First-principles data

Q: What does r2SCAN give for AuGa$_4$Pt (P4/mmm)?
A: The density is 10.23 g/cm3, the signed distance to the hull of all other phases (positive above) is -5 meV per atom, the energy of cohesion is 3.83 eV per atom and the total DOS at the Fermi energy is 0.35 per eV per atom.

Task: estimate the r2SCAN+rVV10 result for AsIn$_2$P (I$\bar{4}$2d) (at a temperature of 300 K).
Answer: lattice contribution to the thermal conductivity 35 W m-1 K-1, isotopically pure lattice thermal conductivity 35 W m-1 K-1, κ$_{lat}$ (grain size 100 nm) 6.8 W m-1 K-1, phonon thermal diffusivity 24 mm²/s, constant-volume heat capacity 1.44 MJ/(m³ K) and anharmonic phonon linewidth as a percentage of phonon frequency (weighted by heat capacity) 0.79

Q: What does HSE06 with spin–orbit coupling give for p-type conduction in layered perovskite potassium tetrafluorozincate?
A: The 300 K Seebeck coefficient when doped to 1e+18 carriers per cubic centimeter is 590 μV K⁻¹, the 300 K Seebeck coefficient when doped to 1e+19 carriers per cubic centimeter is 392 μV K⁻¹, the 300 K Seebeck coefficient when doped to 1e+20 carriers per cubic centimeter is 196 μV K⁻¹ and the 300 K Seebeck coefficient when doped to 1e+21 carriers per cubic centimeter is 77 μV K⁻¹.

Q: What does r2SCAN+rVV10 give for AsNa$_2$SbSe$_4$ (C2)?
A: The computed band gap E$_g$ is 0.62 eV.

Q: What does r2SCAN+rVV10 give for Ba$_2$HfMnSe$_5$ (Cmc2$_1$) (at a temperature of 600 K)?
A: The median speed of heat-carrying phonons along the lowest-κ direction is 1.2 km/s and the κ-weighted median phonon lifetime for transport along the least conductive direction is 9.6 ps.

Q: What does r2SCAN give for AuPd$_2$V (Cmcm)?
A: The heat of formation is -0.25 eV per atom.

Task: estimate the r2SCAN result for K3(CO3)F (R-3c).
Answer: V$_{zz}$ at the K nucleus 1.90 ×10²¹ V/m², EFG asymmetry parameter η at the K site 1, K NQCC (absolute value) 2.77 MHz, highest K NQR frequency 1.60 MHz, V$_{zz}$ at the C nucleus 3.08 ×10²¹ V/m² and EFG asymmetry parameter η at the C site 0.00

Q: What does r2SCAN give for O$_{16}$Sn$_7$Ti (Immm)?
A: The net spin moment is 0.00 μB per atom.

Q: What does r2SCAN give for Fe$_2$MnSn$_3$ (Cmmm)?
A: The maximum on-site magnetic moment is 3.24 Bohr magnetons, the saturation magnetic polarisation J$_s$ is 0.78 T, the absolute DOS spin polarization at E$_F$ is 14 % and the ferromagnetic stabilization energy relative to the lowest competing magnetic order is 9 meV per magnetic atom.

Task: estimate the r2SCAN+rVV10 result for the Bi$_3$Sr (110) surface (Pm$\bar{3}$m) (top layer SrBi, then 2 Bi).
Answer: work function φ 3.16 eV

Task: estimate the r2SCAN result for CeMg$_3$ (Fm$\bar{3}$m).
Answer: ratio of absorption cross-section to particle volume for a small sphere suspended in water at wavelengths of 400 to 700 nm 20 μm²/μm³ and ratio of absorption cross-section to particle volume for a small sphere suspended in water at wavelengths of 700 to 1350 nm 5.1 μm²/μm³

Task: estimate the r2SCAN+rVV10 result for SnHPO$_4$ (tin(II) hydrogen phosphate) (P2$_1$/c).
Answer: pressure shift rate of the highest-frequency vibrational mode -80.4 cm-1/GPa, mode gamma of the highest-energy phonon -0.80 and incompressibility 30 GPa